DFT results

tetragonal AuPt$_{4}$Pd$_{4}$ (#139) / DFT (r2SCAN) / permittivity at 633 nm (ε1): -18 / permittivity at 633 nm (ε2): 20
tetragonal RhCa$_{2}$N$_{2}$ (#139) / DFT (r2SCAN) / permittivity at 633 nm (ε1): 9.9 / permittivity at 633 nm (ε2): 11
tetragonal Au$_{6}$PdCa (#123) / DFT (r2SCAN) / permittivity at 633 nm (ε1): -7.7 / permittivity at 633 nm (ε2): 10
orthorhombic IrRu$_{4}$Ni (#38) / DFT (r2SCAN) / permittivity at 633 nm (ε1): -7.4 / permittivity at 633 nm (ε2): 50
tetragonal GaFe$_{6}$Si (#123) / DFT (r2SCAN) / permittivity at 633 nm (ε2): 18
Sr2Pt5Si3 (Ibam) / DFT (r2SCAN) / permittivity at 633 nm (ε1): -7.9 / permittivity at 633 nm (ε2): 15
monoclinic PdTe$_{5}$ (#10) / r2SCAN+rVV10 / permittivity at 633 nm (ε1): -18 / permittivity at 633 nm (ε2): 19
orthorhombic AlHo (#57) / DFT (r2SCAN) / permittivity at 633 nm (ε1): -3.4 / permittivity at 633 nm (ε2): 20
La2Rh2Ga (C2/c) / DFT (r2SCAN) / permittivity at 633 nm (ε1): 1.2 / permittivity at 633 nm (ε2): 20
tetragonal Al$_{4}$Ag$_{3}$Ba$_{2}$Ge (#115) / DFT (r2SCAN) / permittivity at 633 nm (ε1): -9.3 / permittivity at 633 nm (ε2): 17
rhombohedral Cr$_{3}$VHf$_{2}$ (#166) / DFT (r2SCAN) / permittivity at 633 nm (ε1): -4.6 / permittivity at 633 nm (ε2): 34
cubic AlLa$_{7}$ (#225) / DFT (r2SCAN) / permittivity at 633 nm (ε1): -19 / permittivity at 633 nm (ε2): 27
Ca2LaIr2 (Immm) / DFT (r2SCAN) / permittivity at 633 nm (ε1): 4.1 / permittivity at 633 nm (ε2): 18
orthorhombic Al$_{4}$Pd$_{2}$MgSc (#38) / DFT (r2SCAN) / permittivity at 633 nm (ε1): -2.0 / permittivity at 633 nm (ε2): 19
tetragonal BiGaHf$_{4}$ (#97) / DFT (r2SCAN) / permittivity at 633 nm (ε1): 6.2 / permittivity at 633 nm (ε2): 16
hexagonal Rh$_{3}$Sc$_{5}$ (#193) / DFT (r2SCAN) / permittivity at 633 nm (ε1): -0.04 / permittivity at 633 nm (ε2): 18
tetragonal PdNi$_{3}$Ti$_{8}$ (#123) / DFT (r2SCAN) / permittivity at 633 nm (ε1): -3.7 / permittivity at 633 nm (ε2): 24
monoclinic PdCuSe$_{4}$ (#13) / DFT (r2SCAN) / permittivity at 633 nm (ε1): 6.1 / permittivity at 633 nm (ε2): 18
monoclinic CdNa$_{6}$Ge$_{2}$ (#12) / DFT (r2SCAN) / permittivity at 633 nm (ε1): -0.44 / permittivity at 633 nm (ε2): 19
tetragonal ordered Sr$_{0.5}$Ca$_{0.5}$RhSi (#99) / DFT (r2SCAN) / permittivity at 633 nm (ε1): -1.7 / permittivity at 633 nm (ε2): 13
orthorhombic Al$_{5}$AgY$_{6}$ (#65) / DFT (r2SCAN) / permittivity at 633 nm (ε1): -0.94 / permittivity at 633 nm (ε2): 27
BaNi2P4 (I4/mmm) / DFT (r2SCAN) / permittivity at 633 nm (ε1): 4.9 / permittivity at 633 nm (ε2): 13
orthorhombic In$_{2}$Mg$_{2}$Ca$_{3}$ (#71) / DFT (r2SCAN) / permittivity at 633 nm (ε1): -13 / permittivity at 633 nm (ε2): 16
trigonal Nb$_{3}$C$_{2}$ (#164) / DFT (r2SCAN) / permittivity at 633 nm (ε1): 0.59 / permittivity at 633 nm (ε2): 27